intermetallic LaPd2Cu (R-3m) | r2SCAN | volume 19.9 Å^3/atom
intermetallic RhPd2In4 (I4/mmm) | r2SCAN | volume 19.1 Å^3/atom
intermetallic Sc3ZrZn2 (P4/mmm) | r2SCAN | average Bader volume of Sc 13.2 Å^3 | average Bader volume of Zr 32.3 Å^3 | average Bader volume of Zn 25.0 Å^3
intermetallic Ba4Pd3 (I-43d) | r2SCAN | modulus of rigidity (G) 11.4 GPa | modulus of elasticity in tension 29.9 GPa | Poisson's ratio 0.31 | mass density 6.10 g cm⁻³ | bulk modulus −V(∂P/∂V) 26.8 GPa | universal anisotropy factor A_U 0.60
sodium manganese tin chloride NaMnSn2Cl8 (P2/m) | r2SCAN+U+rVV10 | avg. Bader charge (Na) 0.89 e | avg. Bader charge (Mn) 1.48 e | avg. Bader charge (Sn) 1.50 e | avg. Bader charge (Cl) -0.67 e
intermetallic Y2Pd3AuGa4 (P-4m2) | r2SCAN | electron occupation of the 4d subshell per yttrium atom 1.9 | occupied Y 4d band centre relative to E_F -2.32 eV | electron occupation of the 4d subshell per palladium atom 9.3 | occupied Pd 4d band centre relative to E_F -3.52 eV | electron occupation of the 5d subshell per gold atom 9.5 | occupied Au 5d band centre relative to E_F -5.24 eV
orthorhombic AlGaN2(100) [wurtzite (11-20)]/monoclinic AlGa3N4(010) [wurtzite (11-20)] | r2SCAN+rVV10 | work of separation 4.90 J/m^2 | shortest film–substrate distance 1.88 Å | interfacial dipole -0.237 eV
intermetallic MnFe3Ga2 (C2/c) | r2SCAN | shortest Fe–Fe bond length 2.42 Å | closest Fe–Ga contact distance 2.48 Å | closest Mn–Fe contact distance 2.53 Å